Computed values

| Formula | Method | HSE06 band gap change under 1% in-plane tensile strain [meV] |
|---|---|---|
| T2-MgAl2C2 | HSE06, on r2SCAN's cells | -37 |